{"compound": "monoclinic Tl₄Si₂Te₅Se", "space_group": "P2₁, #4", "system": "temperature: 600, bands: hse06, carriers: electrons, doping: 19", "method": "strained cells' stresses (r2SCAN+rVV10)", "longitudinal modulus M passed to AMSET [GPa]": 32}
{"compound": "tetragonal CuZn₂AlTe₄", "space_group": "I4̄2m, #121", "method": "strained cells' stresses (r2SCAN)", "longitudinal modulus M passed to AMSET [GPa]": 88}
{"compound": "tetragonal AgZn₂InTe₄", "space_group": "I4̄2m, #121", "method": "strained cells' stresses (r2SCAN+rVV10)", "longitudinal modulus M passed to AMSET [GPa]": 73}